At the DFT (PBEsol) level, Li3La3Si4 (Amm2) shows a unit cell volume of 441.7 Å³ and a number of formula units Z of 2.
According to DFT (r2SCAN), Y(CO3)2 (I-42d) has a volume of the conventional unit cell (36 atoms) of 415.4 Å³.